With r²SCAN, quasi-harmonic to first order, at constant pressure, with the electrons' part, if any, we obtain for Ti3Nb3Sn2 (space group R32, rhombohedral) a heat capacity at constant pressure at 300 K by r2SCAN of 198.4 J/(mol K).
Calculations on Zr3VS8 (space group R-3m, rhombohedral) with PBEsol+DMFT yield an electronic heat capacity coefficient γ of 40.50 mJ/(mol K²).
Calculations on ZrCoZn2 (space group Cmcm, orthorhombic) with r²SCAN yield an energy above hull of 107 meV/atom, a cohesive energy of 3.52 eV/atom, a states at Fermi level of 0.70 per eV per atom, an unenhanced Sommerfeld coefficient of 6.64 mJ/(mol K²) and a density of 7.72 g/cm³.
With r²SCAN, we obtain for CaZr2Pd3 (space group P4/mmm) an energy above hull of 35 meV/atom, a cohesive energy of 4.94 eV/atom, a states at Fermi level of 0.74 per eV per atom, an unenhanced Sommerfeld coefficient of 10.44 mJ/(mol K²) and a density of 7.44 g/cm³.
With r²SCAN, we obtain for AgCu3Cr8Se16 (space group R3m) an energy above hull of 4 meV/atom, a cohesive energy of 3.65 eV/atom, a states at Fermi level of 0.34 per eV per atom, an unenhanced Sommerfeld coefficient of 22.1 mJ/(mol K²) and a density of 5.75 g/cm³.
With r²SCAN, we obtain for ScPd3Ge2 (space group C2/m) an energy above hull of 61 meV/atom, a cohesive energy of 4.70 eV/atom, a states at Fermi level of 0.51 per eV per atom, an unenhanced Sommerfeld coefficient of 7.20 mJ/(mol K²) and a density of 8.42 g/cm³.
Calculations on Ba2Ge2Bi (space group P4/mbm, tetragonal) with r²SCAN+rVV10 yield an energy above hull of 114 meV/atom, a cohesive energy of 3.74 eV/atom, a states at Fermi level of 0.33 per eV per atom, an unenhanced Sommerfeld coefficient of 3.95 mJ/(mol K²), a density of 6.55 g/cm³ and a formation energy with spin-orbit coupling of -0.716 eV/atom.
Calculations on AgMg2GaTe4 (space group I-42m, tetragonal) with r²SCAN+rVV10, harmonic, at constant volume yield a harmonic heat capacity at 298 K by r2SCAN of 189.6 J/(mol K).
With PBEsol+DMFT, we obtain for a (010)-oriented La3Co2Ga3 surface (space group C2/m, monoclinic) (6.5 Å film) an electronic heat capacity coefficient γ of 17.376 mJ/(mol K²).
With self-consistent phonons (a learned potential corrected by r²SCAN+rVV10, on DFT's structure as the potential relaxed it when warm), we obtain for ordered AgMg2.5Cd1.5I9 (space group P1, triclinic) a vibrational entropy at 300 K by SCPH in a potential corrected to r2SCAN of 668 J/(mol K), a vibrational free energy at 300 K by SCPH in a potential corrected to r2SCAN of -69.0 meV per atom and an anharmonicity σ at 300 K by SCPH in a potential corrected to r2SCAN+rVV10 of 0.35.
With r²SCAN, we obtain for AgAuS4 (space group P2/c, monoclinic) an isochoric heat capacity (50 K) of 46.8 J/(mol K), an isochoric heat capacity (100 K) of 84.0 J/(mol K), an isochoric heat capacity (200 K) of 121.2 J/(mol K), an isochoric heat capacity (298 K) of 135.0 J/(mol K), an isochoric heat capacity (600 K) of 145.8 J/(mol K) and an isochoric heat capacity (1000 K) of 148.2 J/(mol K).
With r²SCAN+DMFT at 600 K with a fixed double counting, we obtain for FeSi-type TcSi a magnetic ions' share of the states at the poorer edge of the gap by DMFT, taken as 0 if there is no gap or a wide band sets it of 0.00 % and an electronic heat capacity coefficient by DMFT of 3.48 mJ/(mol K²).
With r²SCAN, we obtain for V4Cr3Co (space group Pmmm, orthorhombic) an energy above hull of 46 meV/atom, a cohesive energy of 4.27 eV/atom, a states at Fermi level of 0.49 per eV per atom, an unenhanced Sommerfeld coefficient of 9.28 mJ/(mol K²) and a density of 6.98 g/cm³.
With r²SCAN+U, we obtain for ZnFe(CO3)2 (space group P-1, triclinic) a vibrational entropy (50 K) of 7 J/(mol K), a vibrational entropy (100 K) of 36 J/(mol K), a vibrational entropy (200 K) of 103 J/(mol K), a vibrational entropy (298 K) of 159 J/(mol K), a vibrational entropy (600 K) of 286 J/(mol K) and a vibrational entropy (1000 K) of 398 J/(mol K).
With r²SCAN+rVV10, we obtain for SrBi2Cu2O4Se2 (space group I4/mmm) an energy above hull of 78 meV/atom, a cohesive energy of 4.14 eV/atom, a states at Fermi level of 0.55 per eV per atom, an unenhanced Sommerfeld coefficient of 14.2 mJ/(mol K²), a density of 7.20 g/cm³ and a formation energy with spin-orbit coupling of -1.151 eV/atom.
Calculations on doubly substituted Cu9Al4 (Cu → Ag at 18 of 36 Cu sites, Al → Sb at 5 of 16 Al sites) with r²SCAN (remark: it fails the test of stability) yield a volume change on forming from the elements of -4.68 %, a heat of formation of -0.0195 eV/atom and an energy above competing phases of 0.12 eV/atom.